Computed values

Calculations on PaCe2Ca3N6 (C2/m, No. 12) with r²SCAN yield an energy above the hull (EAH) of 9 meV/atom, an E_coh of 5.73 eV/atom, a DOS at the Fermi level of 0.55 per eV per atom, an unrenormalised electronic heat capacity coefficient of 15.5 mJ/(mol K²), a density of 6.26 g cm⁻³ and a ΔEf with SOC of -1.630 eV/atom.
With r²SCAN, we obtain for Ba3In (P63/mmc) an energy above the hull (EAH) of 58 meV/atom, an E_coh of 2.43 eV/atom, a DOS at the Fermi level of 0.43 per eV per atom, an unrenormalised electronic heat capacity coefficient of 4.08 mJ/(mol K²) and a density of 4.87 g cm⁻³.